DFT results

formula; symmetry; system; theory; remark; result
MgGa6; P4/mmm; -; r2SCAN; -; "interband ε2 (0.5 eV) 82; interband ε2 (0.75 eV) 75; interband ε2 (1 eV) 68; interband ε2 (1.25 eV) 51; interband ε2 (1.5 eV) 52; interband ε2 (2 eV) 33"
Pt2Te; P63/mmc; [1-100] axis strained uniaxially by +4.5%; r2SCAN; -; volume 19.7 Å³ per atom
AgNpS4Sb; Imma; -; r²SCAN+rVV10; -; largest spin moment within a sphere 2.96 μB
Ca6Pd5; Immm; -; r²SCAN-L; -; "magnetisation 0.00 T; size of the spin polarisation at Fermi level 0.00 %"
KS2Y; R-3m; electron carriers; r²SCAN with spin–orbit coupling; -; "highest power factor over relaxation time (300 K) 13 ×10¹⁰ W/(m K² s); highest power factor over relaxation time (600 K) 35 ×10¹⁰ W/(m K² s); highest power factor over relaxation time (900 K) 63 ×10¹⁰ W/(m K² s)"
CoB; Pnma; -; PBE+D3; -; net moment 0.00 μB per atom
Bi4CaO9; P2/c; -; r2SCAN; -; mean longitudinal polar phonon 46 meV
RhSi3Y; Cmmm; -; r2SCAN; -; states at the Fermi level 0.43 per eV per atom
Cu2S3SiTeZn; Cm; -; HSE06; -; "calculated least direct gap 1.90 eV; calculated band gap with spin-orbit coupling 1.84 eV"
MgCu2-type Fe2Pr; -; -; r2SCAN; -; "colour CIELAB (L*) 81; colour CIELAB (a*) 4; colour CIELAB (b*) 4; colour CIELAB (C*) 6"
Al2WZn; I-4m2; -; r2SCAN; -; lowest optical phonon at the zone centre (negative if imaginary) 137.6 cm⁻¹
FHfKS2; P21/m; hafnium vacancy; r²SCAN with HSE06 band edges; -; "transition level above valence band (+3/+2) 0.06 eV; transition level below conduction band (+3/+2) 2.69 eV; transition level above valence band (-2/-4) 2.26 eV; transition level below conduction band (-2/-4) 0.49 eV"
Li2NaO4Ta; I-42m; -; HSE06; -; "calculated least direct gap 7.26 eV; calculated band gap with spin-orbit coupling 6.49 eV; calculated least direct gap with spin-orbit coupling 7.23 eV"
C6H14N4S2; P-1; -; r²SCAN+rVV10; -; "energy above hull 154 meV/atom; cohesive energy 4.14 eV/atom; density 1.32 g/cm³"
ordered Ga0.625Al0.375As; P3m1; -; PBEsol; -; "lowest optical phonon at the zone centre (negative if imaginary) 29.22 cm⁻¹; mean lattice thermal conductivity at 300 K 25.38 W/(m K); lattice thermal conductivity across the c axis at 300 K 29.17 W/(m K); lattice thermal conductivity along the c axis at 300 K 17.79 W/(m K); mean lattice thermal conductivity at 300 K with a single isotope of each element 25.67 W/(m K)"
AlPt2Sr2Zn; Ibam; -; r2SCAN; -; "width of hyperbolic range 0.00 eV; mean interband ε2 from 800 to 2500 nm 25"
Sc3Mg2Pt3; P63/mcm; -; r2SCAN; -; "permittivity at 633 nm (ε1) -6.9; permittivity at 633 nm (ε2) 15"
NiAl3; Pnma; (001) surface, 9.6 Å film; PBEsol; -; surface energy 1.49 J/m²
P213 CoSi(111) on P-3m1 CaO2H2(0001); -; -; r²SCAN+rVV10; -; "shortest distance across 2.07 Å; interface dipole 4.23 eV"
Mg6Si2Sr; P4/mmm; -; r2SCAN; -; "width of hyperbolic range 0.00 eV; mean interband ε2 from 800 to 2500 nm 30"
MgCu2-type NdPt2(100) covered by tetragonal Sn(100); -; -; r²SCAN+rVV10; -; "work of separation 2.24 J/m²; shortest distance across 2.65 Å; contact potential -0.242 eV"
In4NP3; Pmm2; neutral nitrogen vacancy, 32-atom supercell, referenced to the pure elements; PBEsol; -; defect formation energy 0.80 eV
CeNaO2; I41/amd; -; r²SCAN+U; -; "electrons per atom (filled shells, Ce 5d) 1.3; band centre from the valence band top (filled shells, Ce 5d) -4.61 eV; electrons per atom (filled shells, Ce 4f) 1.2; band centre from the valence band top (filled shells, Ce 4f) -0.41 eV; electrons per atom (filled shells, O 2p) 4.9; band centre from the valence band top (filled shells, O 2p) -4.08 eV"
F7SnY; P21/c; evaluated at temperature T = 300 K; r2SCAN; -; "lattice thermal conductivity within one 100 nm grain (a) 1.9 W/(m K); lattice thermal conductivity within one 100 nm grain (b) 1.9 W/(m K); lattice thermal conductivity within one 100 nm grain (c) 2.0 W/(m K)"
IrNi3Zn4; Pmmm; 193Ir Mössbauer resonance; r2SCAN; -; isomer shift against Ir metal (Ir) -0.88 mm/s
AsCuGa2Se2; I-4m2; copper vacancy; r²SCAN with HSE06 band edges; -; "transition level above valence band (0/-1) 0.05 eV; transition level below conduction band (0/-1) 0.83 eV"
AuCa2Mg3; R-3m; -; PBEsol; -; "lowest optical phonon at the zone centre (negative if imaginary) 45.78 cm⁻¹; resistivity from phonons at 300 K (in the basal plane) 16.07 μΩ cm; resistivity from phonons at 300 K (along c) 14.40 μΩ cm; electron-phonon coupling constant λ 0.337; electrons' mean free path at 300 K 8.981 nm"
F6Li5Na; C2/m; -; r2SCAN; -; "nearest neighbours (Li–F) 1.93 Å; nearest neighbours (Na–F) 2.16 Å"
ScCuSn; P63mc; -; LDA; doubtful: it includes the strain energy of another functional's geometry; energy of formation -0.61 eV per atom
NTiW; I41md; (110) slab, t_film = 6.0 Å; HSE06; -; calculated band gap 0.00 eV
ordered Sn0.75Ge0.25Te; R3m; (11-20) slab, top layer half a plane of Sn2Te2, then SnGeTe2, from the bulk band edges; HSE06; -; surface electron affinity 3.79 eV
ScAlTa2O8; P2; -; WC; doubtful: it includes the strain energy of another functional's geometry; energy of formation -3.10 eV per atom